Calculated properties

Q: What does r2SCAN+rVV10+SOC give for Pb₅SnS₆ in P4/mmm?
A: The volume of the conventional unit cell (12 atoms) is 308.4 Å³.

Task: estimate the GGA-PBEsol result for Hf3TiN2 in Amm2.
Answer: conventional cell volume 171.4 Å³ and number of formula units Z 2

Task: estimate the HSE result for Cu2Ga2Te3S in C2.
Answer: unit-cell volume 403.5 Å³ and number of atoms in the cell 16

Task: estimate the PET-OMat-S (machine-learned potential) result for CsRbLi4BiSb in Pmm2.
Answer: cell volume V (8 atoms) 257.8 Å³